PBEsol predicts that tetragonal CsSrH₂F in P4/mmm has a G_H of 17.57 GPa, an isotropic Young's modulus in the Voigt–Reuss–Hill (VRH) scheme of 43.23 GPa, a C11 of 48.90 GPa, a C12 of 5.78 GPa and a C13 of 12.22 GPa.
r2SCAN predicts that a neutral O vacancy in orthorhombic CaNbO₃ (Wyckoff 8d, x = 0.2, y = 0.54, z = 0.7, oxygen-rich growth) has an unrelaxed E_form of 6.52 eV.
r2SCAN predicts that a (111) slab of tetragonal LaZn₁₁ in I4₁/amd has a γ_surf of 1.26 J m⁻².
r2SCAN predicts that a neutral Ba vacancy in Ba5Sn3 in I4/mcm (site 4c at 0 0 0, Ba-rich) has an unrelaxed E_form of 2.36 eV.
r2SCAN predicts that HfVB4 in Pmma (2 + 2 superlattice) has a density of electronic states g(E) within roughly 0.4 eV on either side of the Fermi level of 0.353 states/eV per atom.
r²SCAN+rVV10 with dielectric-dependent hybrid r²SCAN band edges gives I-42d ZnSnP2(101) on I-42d AgInS2(101), fit 2 (remark: this method missed its lab check) an E_v(ZnSnP₂) - E_v(AgInS₂) of 0.71 eV and an E_c(ZnSnP₂) - E_c(AgInS₂) of 0.74 eV.
Experiment gives unstrained Mg2SiO4 (forsterite, Pnma) a size of the birefringence of 0.035 (at 589 nm, gamma minus alpha). Experiment gives unstrained Mg2SiO4 (olivine) a refractive index of 1.651 (at 589 nm, mean index). PBEsol gives trigonal Mg₂SiO₄ in P-3m1 (+1% (0001) biaxial strain) a wavenumber of the lowest-lying optical phonon at the Brillouin zone centre (negative if imaginary) of 149.0 cm-1, a mean electronic dielectric constant ε_∞ of 2.890, an orientationally averaged refractive index in the long-wavelength limit of 1.700 and an optical anisotropy Δn (n_e − n_o) of 0.023.
HSE06 predicts that WMo2O8 in P-3m1 (+3% biaxial strain in the (0001) plane, other dimensions held) has a density of electronic states g(E) within roughly 0.4 eV on either side of the Fermi level of 0.237 states/eV per atom.
HSE12 predicts that rhombohedral AuBiTe₂ in R-3m has a density of electronic states g(E) within roughly 0.2 eV on either side of the Fermi level of 0.220 states/eV per atom and a Fermi velocity averaged over the Fermi surface of 8.474 10⁵ m/s.
HSE06 + spin-orbit coupling gives holes in trigonal BiPtSbO₆ in P-31c a 600 K Seebeck coefficient when doped to 1e+18 carriers per cubic centimeter of 727 uV/K, a 600 K Seebeck coefficient when doped to 1e+19 carriers per cubic centimeter of 529 uV/K, a 600 K Seebeck coefficient when doped to 1e+20 carriers per cubic centimeter of 330 uV/K and a 600 K Seebeck coefficient when doped to 1e+21 carriers per cubic centimeter of 130 uV/K.
r²SCAN+U predicts that Zn2FeTeO6 in P1 has an AFM–PM transition temperature T_N of 7.9 K, a mean-field ordering temperature of 12 K, a Weiss temperature of -11 K, a magnon bandwidth of 1.8 meV, a spin-wave velocity v_sw (maximum) of 1.0 km s⁻¹ and a spin-wave velocity along the slowest direction of 0.30 km s⁻¹.
RS-DDH predicts that neutral P on the S site in rhombohedral CaPS₃ in R-3 (supercell of 40 atoms) has a computed energy of the lowest unoccupied state relative to the highest occupied state of 1.954 eV, a net μ_spin per cell of 1 μ_B and a highest spin magnetic moment among all atomic sites of 0.337 μ_B.